Computed values

[r2SCAN+rVV10] RuSb2(101) grown on MgO(100): work of separation per unit area = 0.643 J m-2, d_min (film–substrate) = 2.46 angstrom, interfacial dipole shift = 1.67 eV
[r2SCAN+rVV10] CuAl2(110) grown on PtSe2(0001): work of separation per unit area = 0.751 J m-2, d_min (film–substrate) = 2.45 angstrom, contact potential difference Φ(CuAl2) − Φ(PtSe2) = -0.368 eV
[r2SCAN+rVV10] P21/c SrBiO3(10-1) on P21/c As2Se3(010): work of separation per unit area = 0.540 J m-2, d_min (film–substrate) = 1.73 angstrom, interfacial dipole shift = -0.978 eV
[r2SCAN+rVV10] MgO(100) grown on NbFeSb(100): work of separation per unit area = 1.13 J m-2, d_min (film–substrate) = 1.92 angstrom, interfacial dipole shift = -0.85 eV
[r2SCAN+rVV10] HfSiS(001) grown on PbSb2O6(10-12) (remark: this method failed a lab check: work of separation): work of separation per unit area = 0.64 J m-2
[r2SCAN+rVV10] AgAlSe2(101) grown on CdSnP2(101): work of separation per unit interface area = 0.88 J m-2, closest approach of atoms across the junction = 2.39 angstrom, potential step due to the interface dipole = 0.70 eV
[r2SCAN+rVV10] Pbcn Rh2S3(100) on Pnma YCuS2(100): work of separation per unit area = 0.73 J m-2, d_min (film–substrate) = 2.10 angstrom, interfacial dipole shift = -0.25 eV
[r2SCAN+rVV10] Fm-3m PbTe(100) on R-3m ScAlCO(01-12): work of separation per unit area = 0.51 J m-2, d_min (film–substrate) = 2.53 angstrom
[r2SCAN+rVV10] RuAs2(001) grown on hexagonal MoS2(0001): work of separation per unit area = 0.738 J m-2, d_min (film–substrate) = 2.48 angstrom, interfacial dipole shift = -0.446 eV
[r2SCAN+rVV10] Pm-3m SrTiO3(110) on I-42d MgGeP2(110): work of separation per unit area = 1.35 J m-2, d_min (film–substrate) = 1.91 angstrom, interfacial dipole shift = -1.71 eV
[r2SCAN+rVV10] Ag(110) grown on Co2Si(001): work of separation per unit area = 2.33 J m-2, d_min (film–substrate) = 2.45 angstrom, contact potential difference Φ(Ag) − Φ(Co2Si) = -0.55 eV
[r2SCAN+rVV10] Ag(111) on Zr-ended CaZrO3(010) (orthorhombic perovskite structure) (remark: this method failed a lab check: a work of adhesion's change between two substrates): interface separation energy = 0.92 J m-2, adhesion energy Wad (capped at twice the metal's surface energy) = 0.92 J m-2, contact angle = 105 °
[r2SCAN+rVV10] SrO2(001) grown on TaON(100): work of separation per unit area = 1.62 J m-2, d_min (film–substrate) = 2.17 angstrom, interfacial dipole shift = -3.42 eV
[r2SCAN+rVV10] NbGa3(001) grown on Sr2Nb2O7(010) (remark: this method failed a lab check: work of separation): work of separation per unit area = 0.93 J m-2
[r2SCAN+rVV10] Ta(110) grown on Ga2AsP(100) [zincblende (110)] (remark: this method failed a lab check: work of separation): work of separation per unit area = 2.96 J m-2
[r2SCAN+rVV10] Ir(111) coating on SiO2(0001) (quartz structure) (remark: this method failed a lab check: a work of adhesion's change between two substrates): interface separation energy = 0.370 J m-2, adhesion energy Wad (capped at twice the metal's surface energy) = 0.368 J m-2, contact angle = 151 °
[r2SCAN+rVV10] Cu(110) grown on TiGa3(112): work of separation per unit area = 3.00 J m-2, d_min (film–substrate) = 2.36 angstrom, contact potential difference Φ(Cu) − Φ(TiGa3) = 0.39 eV
[r2SCAN+rVV10] P63/mcm Ti5Si3(10-10) on Ia-3 Y2O3(110) (remark: this method failed a lab check: work of separation): work of separation per unit area = 2.10 J m-2
[r2SCAN+rVV10] TaN(10-11) (P-62m) grown on SrTe(100) (remark: this method failed a lab check: work of separation): work of separation per unit area = 1.16 J m-2
[r2SCAN+rVV10] P4/mmm FePt(100) on R-3m Sb2Te3(0001) (remark: this method failed a lab check: work of separation): work of separation per unit area = 1.76 J m-2
[r2SCAN+rVV10] RbDyO2(10-11) grown on ZnSe(110): work of separation per unit area = 0.77 J m-2, d_min (film–substrate) = 1.88 angstrom, interfacial dipole shift = -2.87 eV
[r2SCAN+rVV10] Mo2GaC(0001) grown on Ru(0001), coincidence cell 2: work of separation per unit area = 5.61 J m-2, d_min (film–substrate) = 2.47 angstrom, contact potential difference Φ(Mo2GaC) − Φ(Ru) = -0.411 eV
[r2SCAN+rVV10] P63mc CdS(10-10) on C2/m As2Te3(100): work of separation per unit area = 0.25 J m-2, d_min (film–substrate) = 3.09 angstrom, interfacial dipole shift = 0.69 eV
[r2SCAN+rVV10] Nb3Si2(100) grown on NiSb2(010): work of separation per unit area = 2.45 J m-2, d_min (film–substrate) = 2.58 angstrom, contact potential difference Φ(Nb3Si2) − Φ(NiSb2) = -1.28 eV
[r2SCAN+rVV10] VN(100) grown on YAlO3(100) (remark: this method failed a lab check: work of separation): work of separation per unit area = 1.55 J m-2
[r2SCAN+rVV10] Fd-3m LaNi2(110) on Pnnm PtGe2(110): work of separation per unit area = 2.81 J m-2, d_min (film–substrate) = 2.32 angstrom, contact potential difference Φ(LaNi2) − Φ(PtGe2) = -1.63 eV
[r2SCAN+rVV10] F-43m GaP(110) on P-4m2 AlGaAs2(100) [zincblende (110)]: work of separation per unit interface area = 2.03 J m-2, closest approach of atoms across the junction = 2.38 angstrom, potential step due to the interface dipole = 0.18 eV
[r2SCAN+rVV10] BeTe(110) grown on ZnSnAs2(110): work of separation per unit interface area = 1.32 J m-2, closest approach of atoms across the junction = 2.22 angstrom, potential step due to the interface dipole = -0.05 eV
[r2SCAN+rVV10] DyH2(110) grown on HfS3(001) (remark: this method failed a lab check: work of separation): work of separation per unit area = 1.85 J m-2
[r2SCAN+rVV10] ScAl3C3(0001) grown on CaPtF6(01-12): work of separation per unit area = 2.93 J m-2, d_min (film–substrate) = 1.98 angstrom
[r2SCAN+rVV10] P63/mmc VP(10-10) on Pmc21 ScAlN2(100) [wurtzite (11-20)] (remark: this method failed a lab check: work of separation): work of separation per unit area = 1.87 J m-2
[r2SCAN+rVV10] P-3m1 Ni2In3(01-11) on Fm-3m Cu(111), fit 2: work of separation per unit area = 2.36 J m-2, d_min (film–substrate) = 2.52 angstrom, contact potential difference Φ(Ni2In3) − Φ(Cu) = -0.686 eV